{"compound": "Am₂RaCs₂O₇", "space_group": "No. 139", "method": "r2SCAN", "magnitude of ms(Am) with SOC [μ_B]": 3.60}
{"compound": "Cr6AlSn", "space_group": "R-3", "method": "r2SCAN", "magnitude of ms(Cr) with SOC [μ_B]": 3.05}
{"compound": "IrAuF₆", "space_group": "No. 2", "method": "r2SCAN", "magnitude of ms(Au) with SOC [μ_B]": 0.46}
{"compound": "Ta2Co3Ru3", "space_group": "Pmmm", "method": "r2SCAN", "magnitude of ms(Co) with SOC [μ_B]": 1.42}
{"compound": "MnMgAc₂O₆", "space_group": "No. 225", "method": "r²SCAN+U", "magnitude of ms(Mn) with SOC [μ_B]": 2.56}
{"compound": "Rb3Sr2NpO6", "space_group": "C2/m", "method": "r²SCAN+U", "magnitude of ms(Np) with SOC [μ_B]": 1.73, "net spin moment μS from a spin-orbit calculation [μB per formula unit]": 1.87}
{"compound": "HfCoNaS₃", "space_group": "No. 11", "method": "r2SCAN", "magnitude of ms(Co) with SOC [μ_B]": 1.89, "net spin moment μS from a spin-orbit calculation [μB per formula unit]": 2.00}
{"compound": "U₂CmO₆", "space_group": "No. 9", "method": "r²SCAN+U", "magnitude of the Cm spin magnetic moment with spin-orbit coupling [μ_B]": 6.27, "net spin moment μS from a spin-orbit calculation [μB per formula unit]": 9.63}
{"compound": "Np₃LiNa₂Se₆", "space_group": "No. 12", "method": "r²SCAN+rVV10", "magnitude of ms(Np) with SOC [μ_B]": 3.60, "net spin moment μS from a spin-orbit calculation [μB per formula unit]": 11.63}
{"compound": "TcAgTlBr₆", "space_group": "No. 149", "method": "r²SCAN+rVV10", "magnitude of ms(Tc) with SOC [μ_B]": 2.14}
{"compound": "Ag2NpO4", "space_group": "C2/m", "method": "r2SCAN", "magnitude of ms(Np) with SOC [μ_B]": 0.85}
{"compound": "PuAg₂CaCl₈", "space_group": "No. 10", "method": "r²SCAN+rVV10", "magnitude of ms(Pu) with SOC [μ_B]": 3.78}
{"compound": "CsPt(SO4)2", "space_group": "P-1", "method": "r2SCAN", "magnitude of ms(Pt) with SOC [μ_B]": 0.31}
{"compound": "VTaC₂", "space_group": "No. 166", "method": "r2SCAN", "magnitude of ms(V) with SOC [μ_B]": 0.55}
{"compound": "AuSrF₄", "space_group": "No. 140", "method": "r2SCAN", "magnitude of ms(Au) with SOC [μ_B]": 0.56}
{"compound": "SnY₃CN", "space_group": "No. 164", "method": "r2SCAN", "magnitude of ms(C) with SOC [μ_B]": 0.17, "net spin moment μS from a spin-orbit calculation [μB per formula unit]": 0.22}